1. molybdenum(IV) telluride (MoTe2) (P63/mmc): AMSET without the carriers' screening of phonons (r2SCAN's bands fitted to HSE06's, with spin-orbit coupling) hole mobility at 600 K (AMSET) 25 cm² V⁻¹ s⁻¹, AMSET-calculated p-type power factor maximized over carrier concentration at 600 K 120.1 μW/(cm K²), p-type Seebeck coefficient S (10¹⁹ cm⁻³, 600 K, AMSET) 582 uV/K, peak p-type ZT at 600 K with an assumed lattice thermal conductivity 2.17, hole mobility μ_h at 600 K along the second-highest-mobility axis (AMSET) 32 cm² V⁻¹ s⁻¹, 1/τ_POP (holes, pure crystal, 600 K) 26.3 per ps
2. Cu2HgTiSe4 (P-42m), temperature: 600, bands: hse06, carriers: holes, doping: 19: AMSET without the carriers' screening of phonons (r2SCAN's bands fitted to HSE06's, with spin-orbit coupling) hole mobility at 600 K (AMSET) 17 cm² V⁻¹ s⁻¹, hole mobility μ_h at 600 K along the second-highest-mobility axis (AMSET) 16 cm² V⁻¹ s⁻¹, fraction of hole scattering due to polar phonons in the pure crystal at 600 K 97 %, 1/τ_POP (holes, pure crystal, 600 K) 107.1 per ps, μ_p from AMSET at 600 K and 10¹⁹ holes/cm³ 13 cm² V⁻¹ s⁻¹, hole conductivity σ_p from AMSET (10¹⁹ holes/cm³, 600 K) 21 S/cm
3. Au3Sn5P6 (I-43m), temperature: 600, bands: hse06, carriers: holes, doping: 19: AMSET without the carriers' screening of phonons (r2SCAN's bands fitted to HSE06's, with spin-orbit coupling) hole mobility at 600 K (AMSET) 63 cm² V⁻¹ s⁻¹, hole mobility μ_h at 600 K along the second-highest-mobility axis (AMSET) 63 cm² V⁻¹ s⁻¹, fraction of hole scattering due to polar phonons in the pure crystal at 600 K 83 %, 1/τ_POP (holes, pure crystal, 600 K) 30.7 per ps, μ_p from AMSET at 600 K and 10¹⁹ holes/cm³ 58 cm² V⁻¹ s⁻¹, hole conductivity σ_p from AMSET (10¹⁹ holes/cm³, 600 K) 93 S/cm